Calculated properties

crystal  space group  case  functional  remark  result
C11H10Br2O2  P-1  -  r2SCAN  -  non-SOC r2SCAN band gap 4.14 eV
ScNiZn11  C2/m  -  r2SCAN  -  scandium electric field gradient (Vzz) -0.92 ×10²¹ V/m²; EFG asymmetry parameter η at the Sc site 0.10; magnitude of e²qQ/h at the Sc site 4.88 MHz; highest pure quadrupole resonance frequency of scandium 1.04 MHz; nickel electric field gradient (Vzz) 1.16 ×10²¹ V/m²; EFG asymmetry parameter η at the Ni site 0.18
AgScSnSeS2  Cmcm  -  r2SCAN  -  stiffness coefficient c11 86.5 GPa; stiffness coefficient c12 20.9 GPa; stiffness coefficient c13 30.5 GPa; stiffness coefficient c22 41.6 GPa; stiffness coefficient c23 27.6 GPa; stiffness coefficient c33 159 GPa
HfCoNiCu  Pmmm  -  r2SCAN  -  hafnium electric field gradient (Vzz) -1.77 ×10²¹ V/m²; EFG asymmetry parameter η at the Hf site 0.13; magnitude of e²qQ/h at the Hf site 144 MHz; highest pure quadrupole resonance frequency of hafnium 30.9 MHz; cobalt electric field gradient (Vzz) -4.04 ×10²¹ V/m²; EFG asymmetry parameter η at the Co site 0.04
PuI2Br6  C2/c  -  r²SCAN+rVV10  -  calculated smallest valence-to-conduction band separation at the same k-point 0.10 eV; calculated fundamental gap including spin–orbit effects 0.07 eV
colquiriite-type LiCaGaF6  -  free holes  r²SCAN with spin–orbit coupling  The holes are so heavy that they may hop rather than move in bands, which the calculation assumes  300 K Seebeck coefficient when doped to 1e+18 carriers per cubic centimeter 886 uV/K; 300 K Seebeck coefficient when doped to 1e+19 carriers per cubic centimeter 688 uV/K; 300 K Seebeck coefficient when doped to 1e+20 carriers per cubic centimeter 490 uV/K; 300 K Seebeck coefficient when doped to 1e+21 carriers per cubic centimeter 295 uV/K
delta-gallium(II) selenide  -  temperature: 600 K  r²SCAN+rVV10  -  median speed of the phonons responsible for heat conduction along the easiest heat-flow direction 1.7 km/s; median phonon scattering time for heat-carrying modes in the direction of best heat conduction 22 ps
FeSbS  P21/c  -  r2SCAN  -  stiffness coefficient c46 -20.8 GPa
TbAl3(BO3)4  R32  -  HSE06  -  optical dielectric constant 3.02; refraction index 1.74; Δn 0.073; sub-gap reflectivity R 0.073; αe 17.3 Å³ per formula unit
BaSe3  P-421m  P on Se's site, site 2c at 0 0.5 0.17  DD-RSH-CAM  -  E(1+/0) - E_VBM 0.32 eV; donor ionization energy (1+/0) 1.83 eV; acceptor ionization energy (0/1−) 1.13 eV; E_CBM - E(0/1−) 1.02 eV
SrCu3Zr4O12  Im-3  -  r²SCAN and HSE06  -  optical dielectric constant 4.60; ionic part of the relative permittivity 20.7; refraction index 2.15; Δn 0.000; sub-gap reflectivity R 0.133; αe 30.9 Å³ per formula unit
CuGeAsTe  R3m  (0001) surface  RPBE  -  surface energy 0.2 J m⁻²
Tl(0001) on BaO(001) (rock salt structure)  -  -  r²SCAN+rVV10  this method failed a lab check: a work of adhesion's change between two substrates  interfacial work of separation 0.550 J m⁻²; W_adh (upper limit 2 × metal surface energy) 0.554 J m⁻²; equilibrium wetting angle θeq 79.5 °
ordered NiGa0.25Al0.75  R3  -  r2SCAN  -  magnitude of e²qQ/h at the Al site 7.25 MHz; highest pure quadrupole resonance frequency of aluminum 2.17 MHz
β-Ga2O3  C2/m  F on O's site next to Zr on Ga's site  PBE0  F_O–Zr_Ga(0) has rearranged away from the named sites; at or just beyond a band edge in HSE06  E(2+/0) - E_VBM 4.59 eV; E_CBM - E(2+/0) 0.31 eV
Sr2Au4Ga3Ge  P-4m2  -  r2SCAN  -  Bader volume averaged over Sr sites 18.9 Å³; Bader volume averaged over Au sites 26.7 Å³; Bader volume averaged over Ga sites 16.8 Å³; Bader volume averaged over Ge sites 19.6 Å³
PrNi2B2C  I4/mmm  -  r2SCAN  -  √⟨u_c²⟩ of Pr at 298 K 0.078 Å; rms displacement of Pr perpendicular to c at 298 K 0.060 Å; √⟨u_c²⟩ of Ni at 298 K 0.069 Å; rms displacement of Ni perpendicular to c at 298 K 0.071 Å; √⟨u_c²⟩ of B at 298 K 0.081 Å; rms displacement of B perpendicular to c at 298 K 0.079 Å
Al on InGaAs2(001)  -  -  r²SCAN with HSE06 band edges  this method failed a lab check: a barrier's change between two contacts on one III–V crystal; this method failed a lab check: a barrier's change between two nitrides or other such compounds on Si or Ge  ΦBn -0.134 eV; ΦBp 0.653 eV
BaGd2PtO5  P4/mbm  temperature: 300 K  r2SCAN  -  κph 3.0 W m-1 K-1; lattice thermal conductivity κl in the absence of isotopic disorder 3.0 W m-1 K-1; lattice contribution to the thermal conductivity with 100 nm grains 2.5 W m-1 K-1; phononic thermal diffusivity 1.2 mm²/s; isochoric heat capacity Cv 2.43 MJ/(m³ K); anharmonic phonon linewidth as a percentage of phonon frequency (weighted by heat capacity) 3.2
La12Co5Ga  C2/m  -  r2SCAN  -  shortest La–Co bond length 2.44 Å; shortest La–Ga bond length 3.48 Å
ThTi2O6  C2/m  at 300 K  r2SCAN  -  κph 3.9 W m-1 K-1; lattice thermal conductivity κl in the absence of isotopic disorder 3.9 W m-1 K-1; lattice contribution to the thermal conductivity with 100 nm grains 2.6 W m-1 K-1; phononic thermal diffusivity 1.6 mm²/s; isochoric heat capacity Cv 2.45 MJ/(m³ K); anharmonic phonon linewidth as a percentage of phonon frequency (weighted by heat capacity) 6.5
Mg2TiTa2N6  C2/m  free holes  r²SCAN with spin–orbit coupling  The undoped crystal's own electrons and holes change the coefficient by 10 μV/K or more up to 10¹⁸ per cm³ at 900 K, and the second set's often at heavier doping and lower temperature too. Those values hang on the gap, and on giving electrons and holes the same relaxation time. r2SCAN usually makes a gap too narrow. HSE06 gives these bands a gap of 1.65 eV  peak thermoelectric power factor per relaxation time at 300 K 23 ×10¹⁰ W/(m K² s); peak thermoelectric power factor per relaxation time at 600 K 58 ×10¹⁰ W/(m K² s); peak thermoelectric power factor per relaxation time at 900 K 90 ×10¹⁰ W/(m K² s)
Zr2Pd2SnGe  Pm  -  r2SCAN  -  shortest Zr–Pd bond length 2.63 Å; shortest Pd–Ge bond length 2.65 Å; shortest Pd–Sn bond length 2.71 Å
Cs6CdS4  P63mc  -  r²SCAN+rVV10  -  DOS effective mass md* of the conduction band 0.44 m_0; effective conduction band density of states (300 K) 7.4e+18 cm⁻³; energy separation to the next conduction band 0.76 eV; hole effective mass mh* 3.8 m_0; valence-band density-of-states effective mass 2.8 m_0; effective density of states at the valence band edge at 300 K 1.2e+20 cm⁻³